Q: What does r2SCAN give for ReB2-type WB2 in P63/mmc?
A: The N(E_F) with SOC is 0.11 per eV per atom and the binding energy per atom relative to free atoms (SOC included) is 7.02 eV per atom.

Task: estimate the r2SCAN result for PbNp(PO4)2 in R-3.
Answer: electron band mass 20.00 m_0

Q: What does PBEsol give for ZrPd in Cmcm?
A: The unit-cell parameter a is 3.317 Å and the unit-cell edge length b is 10.297 Å.

Task: estimate the r2SCAN result for Ba2MgCu3Sn4 in P-4m2.
Answer: calculated SOC-corrected band gap 0.00 eV

Q: What does r²SCAN shifted to the HSE06 gap give for Na4Lu(CO3)3F in Cc?
A: The static refractive index n(0) is 1.56, the electronic contribution to the dielectric constant is 2.44, the refractive index at 589 nm is 1.57, the long-wavelength Δn is 0.112, the Δn(589 nm) is 0.117 and the V-number is 65.

Q: What does PET-OMat-S (machine-learned potential) give for Zr5VC6 in C2/m (under biaxial strain of -1.5% in the (001) plane)?
A: The E(ε) − E(0) is 8.158 meV per atom and the mean in-plane normal stress in the tension-positive convention is -7.235 GPa.

Q: What does PBEsol+DMFT give for α-TiBr3?
A: The maximum long-time d-shell magnetic moment in the paramagnetic phase is 0.998 μ_B and the largest unscreened (instantaneous) d-shell local moment is 1.453 μ_B.

Q: What does HSEsol give for Cs2PdSe8 in I4_1/acd?
A: The unit-cell parameter a is 14.932 Å and the unit-cell edge length c is 12.938 Å.

Task: estimate the r²SCAN+rVV10 with HSE06 band edges result for As on P's site in Rb2Zn2AsP in P-6m2 (in the growth that favours it most).
Answer: defect formation energy of the 0 charge state for E_F at the valence band edge 0.01 eV

Task: estimate the r2SCAN result for SrRh2O6 in P-31m.
Answer: density of states effective mass for electrons 5.3 m_0, CB effective density of states at 300 K 3e+20 cm⁻³, energy separation to the next conduction band of the same spin 0.00 eV, hole effective mass m_h* 3.2 m_0, valence band DOS mass 6.3 m_0 and hole effective density of states (Nv) at 300 K 4e+20 cm⁻³

Task: estimate the r2SCAN result for LaVOS2 in C2/m.
Answer: net magnetization 0.00 μB/atom

Task: estimate the r²SCAN+U result for BaMnMo2O8 in R-3.
Answer: ⟨μ_spin(Mn)⟩ including induced moments 5 μ_B